First-principles data

We ran r2SCAN on MnSnF6 (P-1) and found that its magnetic moment per formula unit is 0.00 μB.
When Hf2TiPt (No. 123) is calculated with r2SCAN, the magnetic moment per formula unit is 0.00 μB.
We ran r²SCAN+rVV10 on hR6-CaSi2 and found that its magnetic moment per formula unit is 0.00 μB.
When Na3CrV2Te6 (No. 12) is calculated with r²SCAN+rVV10, the magnetic moment per formula unit is 7.10 μB.
We ran PBEsol on ZrCrN2 (No. 123) (remark: another spin order may be lower) and found that its magnetic moment per formula unit is 2.92 μB.
We ran PBE on CsSrCl3 (No. 63) and found that its magnetic moment per formula unit is 0.00 μB.
When LiUBr2Cl4 (No. 5) is calculated with r²SCAN+rVV10, the magnetic moment per formula unit is 0.00 μB.
When CeAu4Zn2 (No. 139) is calculated with r2SCAN, the magnetic moment per formula unit is 0.00 μB.
When Mn2Ru3Al6 (I4/mmm) is calculated with r2SCAN, the magnetic moment per formula unit is 0.00 μB.
When MoCo2Ni (I-4m2) is calculated with PBEsol (remark: another spin order may be lower), the magnetic moment per formula unit is 1.19 μB.
We ran r2SCAN on NiTi17N18 (P4/mmm) and found that its magnetic moment per formula unit is 0.00 μB.
We ran r2SCAN on ErRhZn (Pnma) (remark: 4f moments left out) and found that its magnetic moment per formula unit is 0.00 μB.
We ran r²SCAN+U on Sr4Fe3IrO12 (No. 83) and found that its magnetic moment per formula unit is 7.0 μB.
When CaRe4Si2 (No. 65) is calculated with r2SCAN, the magnetic moment per formula unit is 0.00 μB.
We ran r2SCAN on Sc5O7 (No. 12) and found that its magnetic moment per formula unit is 0.00 μB.
When MgHgAs8 (No. 20) is calculated with r2SCAN, the magnetic moment per formula unit is 0.00 μB.
When YCo4 (No. 139) is calculated with r2SCAN, the magnetic moment per formula unit is 6.62 μB.
When ZnSb2 (No. 92) is calculated with r²SCAN+rVV10, the magnetic moment per formula unit is 0.00 μB.
When C15 TiCo2 (No. 227) is calculated with r2SCAN, the magnetic moment per formula unit is 2.06 μB.
When Ti4CuNiAl6 (No. 164) is calculated with r2SCAN (remark: another spin order may be lower), the magnetic moment per formula unit is 4.11 μB.
We ran r2SCAN on KB3N3F (No. 174) and found that its magnetic moment per formula unit is 0.00 μB.
We ran PBEsol on Mg2MnSe3 (C2/m) and found that its magnetic moment per formula unit is 0.00 μB.
When Pb2Al2O5 (No. 60) is calculated with HSE06, the magnetic moment per formula unit is 0.00 μB.
When FeNi (No. 221) is calculated with vdW-DF-cx, the magnetic moment per formula unit is 3.44 μB.
When alpha-PbO2-type GeO2 is calculated with r²SCAN+rVV10, the magnetic moment per formula unit is 0.00 μB.
When α-Sr2VO4 is calculated with PBEsol (remark: other calculations of this phase find no net moment), the magnetic moment per formula unit is 0.83 μB.
We ran r2SCAN on Sr11Ta3O18 (P321) and found that its magnetic moment per formula unit is 0.00 μB.
When HfNbBi2 (No. 129) is calculated with r²SCAN+D4, the magnetic moment per formula unit is 0.00 μB.
We ran r²SCAN+rVV10 on Mg4SnO5 (No. 12) and found that its magnetic moment per formula unit is 0.00 μB.
When MnAu5 (No. 38) is calculated with HSE06, the magnetic moment per formula unit is 0.00 μB.
When CuGeAsS (R3m) is calculated with r²SCAN+rVV10, the magnetic moment per formula unit is 0.00 μB.
When Hg2GaTe3Br (No. 7) is calculated with r²SCAN+rVV10, the magnetic moment per formula unit is 0.00 μB.